tetragonal PtGe<sub>2</sub>O<sub>6</sub> (P4<sub>2</sub>/mnm)
functional: HSE
calculated band gap: 3.46 eV

zinc telluride (ZnTe), biaxially strained by -0.5% in the (110) plane
functional: GGA-PBE
calculated band gap: 1.34 eV
lab value: unstrained ZnTe (F-43m): band gap 2.28 eV (298 K)

cubic zinc oxide (ZnO) (F-43m), P = 10 GPa
functional: HSE06@PBE
calculated band gap: 2.61 eV
lab value: ZnO (zinc blende, F-43m) at ambient pressure: band gap 3.27 eV

rhombohedral Li<sub>8</sub>ZrO<sub>6</sub> (R-3)
functional: HSE
calculated band gap: 6.65 eV